{"formula": "RbAuI₂", "sg": "R3̄m", "xc": "r²SCAN+rVV10", "electric field gradient V_zz at Rb [×10²¹ V/m²]": 2.10, "asymmetry parameter η of the Rb EFG tensor": 0.00, "size of the Rb NMR quadrupolar coupling C_Q [MHz]": 6.79, "highest-frequency Rb NQR line [MHz]": 3.39, "electric field gradient V_zz at I [×10²¹ V/m²]": 48.7, "asymmetry parameter η of the I EFG tensor": 0.00}
{"formula": "CeNbO₄Cl", "sg": "C2/m", "xc": "DFT (r2SCAN)", "electric field gradient V_zz at Ce [×10²¹ V/m²]": -9.26, "asymmetry parameter η of the Ce EFG tensor": 0.75, "electric field gradient V_zz at Nb [×10²¹ V/m²]": 8.15, "asymmetry parameter η of the Nb EFG tensor": 0.61, "size of the Nb NMR quadrupolar coupling C_Q [MHz]": 63.0, "highest-frequency Nb NQR line [MHz]": 10.2}